Calculated properties

formula, space group, theory, result
Ba2Au6GaGe, "Immm, no. 71", DFT (r2SCAN), ρ × λ (worst axis) 21.9 ×10⁻¹⁶ Ω m²
YFe4Ge2, "P4_2/mnm, no. 136", DFT (r2SCAN), ρ × λ (worst axis) 20.5 ×10⁻¹⁶ Ω m²; charge-current spin polarization P_j 47 %
NbPt8Zn2, "C2/m, no. 12", DFT (r2SCAN), ρ × λ (worst axis) 21.4 ×10⁻¹⁶ Ω m²
Mg6Pt, Cmcm, DFT (r2SCAN), ρ × λ (worst axis) 18.9 ×10⁻¹⁶ Ω m²
La5Mg2, "C2/m, no. 12", DFT (r2SCAN), ρ × λ (worst axis) 56.8 ×10⁻¹⁶ Ω m²
La2Cu2Au, "C2/m, no. 12", DFT (r2SCAN), ρ × λ (worst axis) 24.7 ×10⁻¹⁶ Ω m²
Nb3SiC, "Cmcm, no. 63", DFT (r2SCAN), ρ × λ (worst axis) 22.6 ×10⁻¹⁶ Ω m²
Sr2NiRh3Sn4, "P-4m2, no. 115", DFT (r2SCAN), ρ × λ (worst axis) 36.4 ×10⁻¹⁶ Ω m²